Calculated properties

crystal, space group, theory, result
HfNb₂Te₂, P4/mmm, r2SCAN+rVV10, heat of formation -0.54 eV per atom
NaTl₂YCl₆, I4/m, r²SCAN, computed band gap Eg 4.51 eV
AlGaN₂, R3̄m, optB86b-vdW, computed band gap Eg 2.27 eV
BeSbF₅, P3̄m1, r2SCAN+rVV10, density ρ 3.40 g/cm^3; energy relative to competing phases 140 meV per atom; cohesive energy of the solid 4.39 eV per atom